Crystal  Space group  Functional  Result
Ga5N2PSb2  R3m  PBEsol  unit cell volume (hexagonal axes) 581.9 Å³; number of formula units Z 3
YAG (Y3Al5O12)  -  r2SCAN+rVV10  volume of the conventional unit cell 1722 Å³; number of atoms in the cell 160; volume per atom 10.76 Å³
Li2GeS3  Cc  PBE  cell volume 501.4 Å³; number of atoms in the cell 24; volume per atom 20.89 Å³
hexagonal GaN  -  PET-MAD-S 1.6 (machine-learned potential)  volume of the unit cell 45.49 Å³; number of atoms in the cell 4; volume per atom 11.37 Å³
TlAuF2  I4/mcm  HSE06  volume of the unit cell 339.0 Å³; number of formula units Z 4
monoclinic CuO  C2/c  r2SCAN  unit cell volume (8 atoms) 86.08 Å³
Rb2TlInTe4  I-42m  r2SCAN+rVV10  unit cell volume (16 atoms) 582.1 Å³
K2Ti4O9  C2/m  r2SCAN+rVV10  unit cell volume (60 atoms) 784.8 Å³